Task: estimate the HSE06 + spin-orbit coupling result for free carriers (electrons) in Cu2 In2 S1 Te3 in C2.
Answer: max. power factor/τ (Seebeck magnitude ≥ 100 μV/K, T = 300 K) 1.2 ×10¹⁰ W/(m K² s) and max. power factor/τ (Seebeck magnitude ≥ 100 μV/K, T = 600 K) 4.2 ×10¹⁰ W/(m K² s)

Task: estimate the DFT-r2SCAN result for Ag1 F6 Mg1 Rh1 in P-31c.
Answer: ab-plane hole mass 7.0 m_e and c-axis hole effective mass 3.4 m_e

Q: What does r2SCAN+rVV10 give for ytterbium(II) iodide in P-3m1?
A: The maximum phonon frequency is 136 1/cm, the highest Γ-point LO phonon wavenumber is 134 1/cm, the first moment of the normalized phonon density of states is 79 1/cm, the Debye temperature from the mean lattice vibrational frequency is 152 K, the maximum phonon gap width Δω$_{max}$ is 13 1/cm and the zero-point energy is 14.7 meV per atom.

Task: estimate the r2SCAN+rVV10 result for a (22-3)-oriented As1 P1 Sn1 Zn1 surface in Cc.
Answer: E$_{surf}$ 0.92 J/m²